First-principles data

Task: estimate the r²SCAN+U result for BaCo3(P2O7)2 [P21/c].
Answer: root-mean-square displacement of Ba along one axis at 0 K 0.038 angstrom, root-mean-square displacement of Co along one axis at 0 K 0.043 angstrom, root-mean-square displacement of P along one axis at 0 K 0.040 angstrom and root-mean-square displacement of O along one axis at 0 K 0.057 angstrom

Task: estimate the r2SCAN result for AgAl3As2Se2 [P-4m2].
Answer: root-mean-square displacement of Ag along one axis at 0 K 0.056 angstrom, root-mean-square displacement of Al along one axis at 0 K 0.052 angstrom, root-mean-square displacement of As along one axis at 0 K 0.041 angstrom and root-mean-square displacement of Se along one axis at 0 K 0.045 angstrom

Task: estimate the r²SCAN+U result for SrCoP2O7 [P21/c].
Answer: root-mean-square displacement of Sr along one axis at 0 K 0.041 angstrom, root-mean-square displacement of Co along one axis at 0 K 0.043 angstrom, root-mean-square displacement of P along one axis at 0 K 0.040 angstrom and root-mean-square displacement of O along one axis at 0 K 0.059 angstrom

Q: What does r²SCAN+U give for CaCrF6 [R-3]?
A: The root-mean-square displacement of Ca along one axis at 0 K is 0.054 angstrom, the root-mean-square displacement of Cr along one axis at 0 K is 0.044 angstrom and the root-mean-square displacement of F along one axis at 0 K is 0.072 angstrom.

Q: What does r2SCAN give for chernovite (yttrium orthoarsenate)?
A: The root-mean-square displacement of Y along one axis at 0 K is 0.034 angstrom, the root-mean-square displacement of As along one axis at 0 K is 0.033 angstrom and the root-mean-square displacement of O along one axis at 0 K is 0.059 angstrom.

Q: What does r2SCAN give for Ca2MnN3 [C2/c]?
A: The root-mean-square displacement of Ca along one axis at 0 K is 0.049 angstrom, the root-mean-square displacement of Mn along one axis at 0 K is 0.036 angstrom and the root-mean-square displacement of N along one axis at 0 K is 0.062 angstrom.

Task: estimate the r2SCAN result for Pd9Si2 [Pnma].
Answer: root-mean-square displacement of Pd along one axis at 0 K 0.037 angstrom and root-mean-square displacement of Si along one axis at 0 K 0.052 angstrom

Q: What does r2SCAN give for CaLa2S2F4 [I4/mmm]?
A: The root-mean-square displacement of Ca along one axis at 0 K is 0.048 angstrom, the root-mean-square displacement of La along one axis at 0 K is 0.033 angstrom, the root-mean-square displacement of S along one axis at 0 K is 0.050 angstrom and the root-mean-square displacement of F along one axis at 0 K is 0.063 angstrom.